Simulation summary

[r²SCAN] ZrB (zirconium monoboride) (space group Cmcm): density = 6.26 g/cm³, cohesive energy = 6.67 eV/atom, states at Fermi level = 0.569 per eV per atom [measured: ZrB (NaCl type, Fm-3m): density 6.7 g/cm³ (X-ray)]
[r²SCAN] gadolinium bismuth telluride (GdBiTe) (space group P4/nmm): density = 8.99 g/cm³, energy above competing phases = -27 meV/atom, cohesive energy = 4.05 eV/atom, states at Fermi level = 0.11 per eV per atom
[r²SCAN] Ca₄LaO(BO₃)₃ (lanthanum calcium oxyborate) (space group Cm): density = 3.52 g/cm³, energy above competing phases = 1 meV/atom, cohesive energy = 6.49 eV/atom
[r2SCAN+rVV10] K₃Al₂H₆F₃ (space group P6₃/m): density = 1.43 g/cm³, cohesive energy = 3.25 eV/atom
[r2SCAN+rVV10] Ca-Ag compound CaAg (space group Cmcm): density = 4.68 g/cm³, energy above competing phases = -30 meV/atom, cohesive energy = 2.97 eV/atom, states at Fermi level = 0.62 per eV per atom
[r²SCAN] chromium manganese boride (Cr₃Mn₃B₈) (space group Pmm2): density = 5.99 g/cm³
[r²SCAN] copper magnesium oxide (Cu₄MgO₅) (space group I4/m): density = 5.94 g/cm³, energy above competing phases = 128 meV/atom, cohesive energy = 4.23 eV/atom
[r²SCAN] Na₁₅CuSi₁₆O₁₆N₁₆ (space group P1), nonmagnetic calculation: density = 3.02 g/cm³, cohesive energy = 5.26 eV/atom
[r²SCAN] amorphous Co₇₉Zr₁₃Si₈ (remark: a learned potential made the glass): density = 8.14 g/cm³
[r²SCAN] MgSnO₃ (magnesium metastannate) (space group I4/mcm): density = 5.38 g/cm³
[r2SCAN+rVV10] AgZn2InSe4 (space group I-4): density = 5.60 g/cm³, energy above competing phases = 11 meV/atom, cohesive energy = 3.15 eV/atom
[r²SCAN] amorphous W₅₆N₃₉Mo₅ (remark: a learned potential made the glass): density = 14.7 g/cm³